Simulation summary

## GdPtF7 in P21/c
r²SCAN results
average Bader volume per Gd atom: 13.8 Å³
average Bader volume per Pt atom: 12.1 Å³
average Bader volume per F atom: 14.2 Å³

## C4H6O6 (tartaric acid) in P-1
r2SCAN+rVV10 results
hole eff. mass (19° from [10−1]): 2.5 m_0
hole eff. mass (23° from [110]): 13 m_0
hole eff. mass (16° from [1−11]): 22 m_0

## Ga3AlSe4 in P63mc
r2SCAN+rVV10 results
modulus of elasticity in shear: 19 GPa
tensile modulus: 48 GPa

## RbCNS in Pbcm
HSE06@PBE results
theoretical minimum direct band gap: 5.273 eV